Calculated properties

Ga1 S9 Y5(010) slab (P-1, #2), Y termination above Ga | r2SCAN+rVV10 | Δz of surface Y (positive away from the slab center): -0.41 angstrom
InF2 (C2/c), (11-1) surface, ending in half a plane of In over F | r2SCAN meta-GGA | Δz of surface In (positive away from the slab center): -0.01 angstrom
La2 O5 Si1(001) slab (C2/c, #15), La termination above O | r2SCAN meta-GGA | Δz of surface La (positive away from the slab center): -0.37 angstrom
FeNi5 (Cmmm), (010) surface, ending in 2 Ni over FeNi | r2SCAN meta-GGA | Δz of surface Ni (positive away from the slab center): -0.06 angstrom
tetragonal CaWO4(001) slab, 2 O termination above CaW | r2SCAN meta-GGA | Δz of surface O (positive away from the slab center): -0.05 angstrom
Au1 Rb1(100) slab (Pm-3m, #221), a half-occupied layer of Rb termination above Au | r2SCAN meta-GGA (remark: The ionisation energy lies outside the usual range, so it may be wrong) | Δz of surface Rb (positive away from the slab center): -0.44 angstrom
ordered In0.5Ga0.5N(010) slab (Pmc2_1, #26), InN termination above Ga | r2SCAN meta-GGA | Δz of surface N (positive away from the slab center): 0.00 angstrom | Δz of surface In (positive away from the slab center): -0.22 angstrom
Al1 Mo1 O6 Sr2(110) slab (I4/mmm, #139), a half-occupied layer of Sr2O2 termination above AlMoO4 and Sr2O2 | r2SCAN+U | Δz of surface Sr (positive away from the slab center): -0.31 angstrom | Δz of surface O (positive away from the slab center): -0.06 angstrom
rorisite (CaClF) (P4/nmm), (001) surface, ending in Cl over Ca | r2SCAN meta-GGA | Δz of surface Cl (positive away from the slab center): 0.08 angstrom
Ca4 Ir1(001) slab (I4_1/amd, #141), 2 Ca termination above Ir | r2SCAN meta-GGA | Δz of surface Ca (positive away from the slab center): -0.08 angstrom
Cs2MgCl4 (Pnma), (001) surface, ending in Cs over 2 Cl | r2SCAN+rVV10 | Δz of surface Cs (positive away from the slab center): 0.00 angstrom
Ca1 Se6 Sr5(10-1) slab (C2/m, #12), Ca1 Se6 Sr5 termination above Ca1 Se6 Sr5 | r2SCAN+rVV10 | Δz of surface Se (positive away from the slab center): 0.02 angstrom | Δz of surface Sr (positive away from the slab center): -0.05 angstrom | Δz of surface Ca (positive away from the slab center): -0.17 angstrom
Mn1 O6 Se1 Sr1(11-20) slab (P312, #149), O termination above O and O | r2SCAN+U | Δz of surface O (positive away from the slab center): -0.14 angstrom
Bi1 Cr1 F1 O4(110) slab (C2/m, #12), F termination above O | r2SCAN meta-GGA | Δz of surface F (positive away from the slab center): -0.04 angstrom
Br3 C6 Ce5(31-4) slab (C2/m, #12), 2 Ce termination above CeC6Br3 | r2SCAN meta-GGA | Δz of surface Ce (positive away from the slab center): -0.07 angstrom
Hf2 Sc3 Si4(100) slab (P4_12_12, #92), Si termination above a half-occupied layer of Sc2Hf2 and ScHfSi | r2SCAN meta-GGA | Δz of surface Si (positive away from the slab center): -0.07 angstrom
Be1 Li1 Sb1(10-10) slab (P6_3mc, #186), a half-occupied layer of Li termination above BeSb | r2SCAN meta-GGA | Δz of surface Li (positive away from the slab center): -0.31 angstrom
Ag3 P2 S8 Y1(110) slab (C2/c, #15), AgS termination above Ag and S | r2SCAN meta-GGA | Δz of surface S (positive away from the slab center): 0.04 angstrom | Δz of surface Ag (positive away from the slab center): -0.78 angstrom
In1 O4 V1(011) slab (Cmcm, #63), 2 O termination above 2 O and V | r2SCAN meta-GGA | Δz of surface O (positive away from the slab center): -0.08 angstrom
Ag1 Mg1 Zr2(100) slab (P4mm, #99), a half-occupied layer of ZrAg termination above MgZr | r2SCAN meta-GGA | Δz of surface Zr (positive away from the slab center): -0.21 angstrom | Δz of surface Ag (positive away from the slab center): -0.07 angstrom
Ga1 Te5 Y6(131) slab (C2/m, #12), Y termination above Y4GaTe5 | r2SCAN+rVV10 | Δz of surface Y (positive away from the slab center): -0.50 angstrom
defect spinel Zn2Ti3O8(100) slab, Zn termination above TiO4 | r2SCAN meta-GGA | Δz of surface Zn (positive away from the slab center): -0.69 angstrom
monoclinic CuF2(100) slab, F termination above Cu | r2SCAN meta-GGA | Δz of surface F (positive away from the slab center): -0.04 angstrom
double perovskite La2NiIrO6(11-3) slab, O termination above 3 O | r2SCAN meta-GGA | Δz of surface O (positive away from the slab center): -0.17 angstrom